formula	space group	method	remark	magnetic moment per formula unit [μB]
W2VSnS8	P3m1	hybrid DFT (HSE06)	another spin order may be lower	1.03